Calculated properties

formula & space group & system & method & Sommerfeld coefficient [mJ/(mol K²)] \\
\hline
V$_{2}$MoTe$_{6}$ & C2/m & nanosheet, number of layers: 1 & PBEsol+DMFT & 7.137 \\